Simulation summary

Sr2Ba (Immm) | PBEsol with the coupling to phonons | Sommerfeld constant γ: 5.53 mJ/(mol K²)